crystal & space group & case & theory & smallest eigenvalue of the plasma frequency tensor [eV] & ω$_{p}$,mid/ω$_{p}$,max (principal values) & reflectance at 633 nm [%] & localised surface plasmon Q factor (−ε$_{1}$/ε$_{2}$) for 633 nm light & L* value & a* \\
\hline
RhPdBe$_{2}$ & Fm$\bar{3}$m & wavelength: 633, thickness: 10 & GGA-PBEsol & 6.75 & 1 & 56 & 0.15 & 78 & 1 \\